Calculated properties

Crystal; Space group; Method; Result
Sn2Bi2Te5; #8; LDA; unit-cell volume (18 atoms) 596.4 Å³
Sr4SnBiO; Cmcm; r2SCAN+rVV10; "unit-cell volume 871.1 Å³; number of atoms in the cell 28"